## La2LiS3 (P-3m1)
DFT-r2SCAN results
unit cell volume: 143.7 Å³
number of atoms in the cell: 6
volume per atom: 23.95 Å³

## Cd2Mg4Te3S3 (P1)
r²SCAN+D3(BJ)-ATM results
unit cell volume (Z = 1): 337.1 Å³

## Sr2Sb2O2S3 (C2/m)
MACE-MPA-0 (machine-learned potential) results
unit cell volume: 406.0 Å³
number of formula units Z: 2

## ilmenite iron titanium trioxide (R-3)
DFT-PBE results
unit cell volume (hexagonal axes): 316.5 Å³
number of atoms in the cell: 30
volume per atom: 10.55 Å³

## Ti2InN (P63/mmc)
DFT-r2SCAN results
unit cell volume (8 atoms): 114.4 Å³

## monoclinic cobalt diantimonide
DFT-PBE results
unit cell volume (12 atoms): 244.9 Å³

## CdY3N (Imma)
DFT-r2SCAN results
unit cell volume (Z = 4): 446.0 Å³
volume per atom: 22.30 Å³

## antifluorite Li2S (Fm-3m)
DFT (LDA) results
unit cell volume (Z = 4): 172.7 Å³

## Ru2LaSi2N (I4/mmm)
vdW-DF3-opt1 results
unit cell volume (12 atoms): 191.6 Å³

## Cd2HgO3 (Immm)
DFT-r2SCAN results
unit cell volume (Z = 2): 161.8 Å³
volume per atom: 13.48 Å³

## Pt2KSe3 (R-3m)
DFT-r2SCAN results
unit cell volume (hexagonal axes): 926.5 Å³
number of formula units Z: 6

## InB4NAs4 (R3m)
DFT-r2SCAN results
unit cell volume (hexagonal axes, 30 atoms): 425.6 Å³
volume per atom: 14.19 Å³

## Ag2ICl (P4/mmm)
GFN1-xTB (tight binding) results
unit cell volume: 102.7 Å³
number of formula units Z: 1

## ZnPd2Y3 (P4/mmm)
r²SCAN+SOC results
unit cell volume: 130.5 Å³
number of formula units Z: 1

## Ni3Na5F18 (C2)
DFT-HSE06 results
unit cell volume: 716.6 Å³
number of atoms in the cell: 52

## TiFe6Ge6 (Immm)
MACE-MPA-0 (machine-learned potential) results
unit cell volume (Z = 2): 350.9 Å³
volume per atom: 13.49 Å³

## YGe (I41/amd)
DFT-PBEsol results
unit cell volume: 353.4 Å³
number of atoms in the cell: 16

## dititanium trioxide (C2/m)
DFT-PBEsol results
unit cell volume: 102.7 Å³
number of formula units Z: 2

## CaTiSiO5 (C2/c)
MACE-MPA-0 (machine-learned potential) results
unit cell volume (32 atoms): 380.6 Å³

## HfSiO4 (I-4m2)
DFT-PBEsol results
unit cell volume: 134.6 Å³
number of atoms in the cell: 12

## CSe2 (Pbcn)
r²SCAN+D3(BJ) results
unit cell volume: 356.4 Å³
number of atoms in the cell: 12

## Be2Mn2CsAs3 (P4mm)
r²SCAN+rVV10 results
unit cell volume (8 atoms): 165.9 Å³
volume per atom: 20.74 Å³

## Zn4LuMg2 (I4/mmm)
DFT-r2SCAN results
unit cell volume (Z = 2): 248.1 Å³

## Cd3Zn3Se5Te (Cm)
PET-MAD-S 1.6+D3(BJ) (machine-learned potential) results
unit cell volume: 627.9 Å³
number of formula units Z: 2
volume per atom: 26.16 Å³